Calculated properties

r2SCAN+rVV10, against HSE06's band edges predicts that an interstitial hydrogen atom in Br9 In4 K5 (I4/mmm) has a defect's acceptor level, above the valence-band top of 0.80 eV, a defect's deepest level, from the nearer band edge of 0.80 eV and a formation energy of interstitial H⁺ at the valence-band top of 1.06 eV. a hydrogen-like model (on r2SCAN's band mass) gives interstitial N in Ca3SiO (Pnma) (remark: a hydrogen-like estimate) a defect's acceptor level, above the valence-band top of 0.00 eV and a defect's deepest level, from the nearer band edge of 0.00 eV. a hydrogen-like model (on r2SCAN's band mass) predicts that cadmium on the gallium site in gallium antimonide (GaSb) (remark: a hydrogen-like estimate) has a defect's acceptor level, above the valence-band top of 0.01 eV and a defect's deepest level, from the nearer band edge of 0.01 eV. r2SCAN+rVV10, against HSE06's band edges gives antimony on the silicon site in dehydroxylated pyrophyllite (Al2Si4O11) a defect's acceptor level, above the valence-band top of 3.34 eV and a defect's deepest level, from the nearer band edge of 2.78 eV.